Calculated properties

When MoI$_3$ (molybdenum triiodide) [P6$_3$/mcm] is calculated with r2SCAN+U+rVV10, the unit cell volume (8 atoms) is 300.1 Å³ and the volume per atom is 37.51 Å³. We ran r²SCAN on Ir$_{12}$Ru$_3$Mn [P4/mmm] and found that its unit cell volume is 224.2 Å³ and its number of atoms in the cell is 16. We ran GGA-PBE on AlCoNi [F$\bar{4}$3m] and found that its unit cell volume (12 atoms) is 165.3 Å³ and its volume per atom is 13.77 Å³. When SnAgSc [P$\bar{6}$2m] is calculated with r²SCAN, the unit cell volume is 191.8 Å³ and the number of atoms in the cell is 9. We ran BEEF-vdW on SrZn2InGe [I4mm] and found that its unit cell volume is 235.4 Å³, its number of atoms in the cell is 10 and its volume per atom is 23.54 Å³. We ran HSE on SrAsP [Pna2$_1$] and found that its unit cell volume is 354.0 Å³ and its number of atoms in the cell is 12. When TiFe2Ga5 [I4/mmm] is calculated with GGA-PBEsol, the unit cell volume is 217.5 Å³, the number of formula units Z is 2 and the volume per atom is 13.60 Å³. We ran GGA-PBEsol on GaY$_3$N$_4$ [R$\bar{3}$m] and found that its unit cell volume (hexagonal axes) is 313.1 Å³, its number of formula units Z is 3 and its volume per atom is 13.05 Å³. When ZrRh5 [P2/m] is calculated with GGA-PBEsol, the unit cell volume is 86.91 Å³, the number of formula units Z is 1 and the volume per atom is 14.48 Å³. When NiKO$_6$I [P312] is calculated with GGA-PBEsol, the unit cell volume is 129.4 Å³, the number of atoms in the cell is 9 and the volume per atom is 14.37 Å³. When OsWSc [Imma] is calculated with r2SCAN+rVV10, the unit cell volume (Z = 4) is 207.4 Å³. When Ti6C5N [C2/m] is calculated with GFN1-xTB (tight binding), the unit cell volume is 233.1 Å³, the number of atoms in the cell is 24 and the volume per atom is 9.712 Å³.